DFT results

r²SCAN gives Ag6In5Ga (Immm) an absorption of a small sphere in water (400 to 700 nm) of 11 μm²/μm³ and an absorption of a small sphere in water (700 to 1350 nm) of 1.6 μm²/μm³.
r²SCAN predicts that Sc2CrRu3 (P63/mmc) has an absorption of a small sphere in water (400 to 700 nm) of 11 μm²/μm³ and an absorption of a small sphere in water (700 to 1350 nm) of 3.0 μm²/μm³.
r²SCAN gives Y2MgZn7 (P-4m2) an absorption of a small sphere in water (400 to 700 nm) of 23 μm²/μm³ and an absorption of a small sphere in water (700 to 1350 nm) of 4.6 μm²/μm³.
r²SCAN gives Cu3TiSe4 (P-43m) an absorption of a small sphere in water (400 to 700 nm) of 7.1 μm²/μm³ and an absorption of a small sphere in water (700 to 1350 nm) of 6.3 μm²/μm³.